{"formula": "CaB2C2", "sg": "I4/mcm", "case": "(001) surface", "xc": "r2SCAN", "remark": "may be polar", "surface energy [J/m2]": 1.88}
{"formula": "tetragonal TiZn8Si7Sb16(211)", "sg": "I-4", "xc": "r2SCAN", "remark": "may be polar", "surface energy [J/m2]": 0.71}
{"formula": "monoclinic CoCu4Al5(100)", "sg": "C2/m", "case": "15.0 Å film", "xc": "LDA", "remark": "doubtful: it includes the strain energy of another functional's geometry", "surface energy [J/m2]": 1.93}
{"formula": "monoclinic In8Sn3(110)", "sg": "C2/m", "case": "13.0 Å film", "xc": "r2SCAN+D3(BJ)-ATM", "remark": "doubtful: it includes the strain energy of another functional's geometry", "surface energy [J/m2]": 0.49}
{"formula": "orthorhombic Ga3AlN4(120)", "sg": "Pmn2_1", "xc": "r2SCAN", "surface energy [J/m2]": 2.05}
{"formula": "orthorhombic Hf2CuGe4(150)", "sg": "Cmcm", "xc": "r2SCAN+rVV10", "surface energy [J/m2]": 1.79}
{"formula": "Fe2NiB", "sg": "I-4", "case": "(100) surface", "xc": "r2SCAN", "surface energy [J/m2]": 2.71}
{"formula": "monoclinic Nd2GaAlO6(100)", "sg": "P2_1/c", "xc": "r2SCAN", "surface energy [J/m2]": 1.63}
{"formula": "tetragonal HgIn2SnS6(110)", "sg": "I4_1/amd", "xc": "r2SCAN", "surface energy [J/m2]": 0.36}
{"formula": "monoclinic Na3LuBi2Te6(131)", "sg": "C2/m", "xc": "r2SCAN+rVV10", "surface energy [J/m2]": 0.40}
{"formula": "YTaO4", "sg": "P21/c", "case": "(010) surface, ending in O over O and YTa", "xc": "r2SCAN", "surface energy [J/m2]": 1.14}
{"formula": "cubic In8IrO8(111)", "sg": "Fm-3m", "case": "outermost layer 3 O, subsurface 4 In", "xc": "r2SCAN", "surface energy [J/m2]": 0.60}
{"formula": "cubic Al8SbP7(110)", "sg": "F-43m", "xc": "r2SCAN", "surface energy [J/m2]": 0.91}
{"formula": "trigonal RbCdIrCl6(11-20)", "sg": "P312", "case": "6.5 Å film", "xc": "PBEsol", "surface energy [J/m2]": 0.35}
{"formula": "Au2AgIn", "sg": "I-4m2", "case": "(100) surface, 6.1 Å film", "xc": "HSE06", "remark": "doubtful: it includes the strain energy of another functional's geometry", "surface energy [J/m2]": 0.89}
{"formula": "tetragonal Hf2MnB2(101)", "sg": "P4/mbm", "case": "8.7 Å film", "xc": "HSE06", "remark": "doubtful: it includes the strain energy of another functional's geometry", "surface energy [J/m2]": 2.70}
{"formula": "orthorhombic Ag2GeTeS2(010)", "sg": "Imm2", "case": "outermost layer Ag, subsurface S", "xc": "r2SCAN+rVV10", "surface energy [J/m2]": 0.40}
{"formula": "cubic NaPd3S4(110)", "sg": "Pm-3n", "xc": "r2SCAN", "remark": "perhaps lowered by a distortion", "surface energy [J/m2]": 0.53}
{"formula": "tetragonal FeCoPt4Ni2(100)", "sg": "I4/mmm", "case": "7.6 Å film", "xc": "MACE-MPA-0 (machine-learned potential)", "surface energy [J/m2]": 2.02}
{"formula": "tetragonal Fe2Be(103)", "sg": "I4/mcm", "xc": "r2SCAN", "surface energy [J/m2]": 2.79}
{"formula": "cubic Mn2VGe(110)", "sg": "Fm-3m", "case": "outermost layer Mn2VGe, subsurface Mn2VGe", "xc": "r2SCAN", "surface energy [J/m2]": 1.49}
{"formula": "orthorhombic La2ZrO5(216)", "sg": "Pnma", "xc": "r2SCAN", "surface energy [J/m2]": 0.96}
{"formula": "La3Ni6Ga2", "sg": "Im-3m", "case": "(110) surface, no spin", "xc": "r2SCAN", "surface energy [J/m2]": 1.00}
{"formula": "trigonal TmFe2Te4(0001)", "sg": "P-3m1", "xc": "r2SCAN", "surface energy [J/m2]": 0.03}